DFT results

At the DFT-r2SCAN level, ScRu2Si (space group Cmcm) shows a Bader partial charge averaged over Sc sites of 1.57 e, a Bader partial charge averaged over Ru sites of -1.00 e and a Bader partial charge averaged over Si sites of 0.42 e. At the DFT-r2SCAN level, Mn2CoSi (space group Pmmm) shows a Bader partial charge averaged over Mn sites of 0.33 e, a Bader partial charge averaged over Co sites of -0.37 e and a Bader partial charge averaged over Si sites of -0.29 e. According to r2SCAN+rVV10, Tl3US4 (space group Cmmm) has a Bader partial charge averaged over Tl sites of 0.61 e, a Bader partial charge averaged over U sites of 2.12 e and a Bader partial charge averaged over S sites of -0.99 e. At the DFT-r2SCAN level, SrYCu2O5 (space group P4/mmm) shows a Bader partial charge averaged over Sr sites of 1.64 e, a Bader partial charge averaged over Y sites of 2.24 e, a Bader partial charge averaged over Cu sites of 1.23 e and a Bader partial charge averaged over O sites of -1.27 e.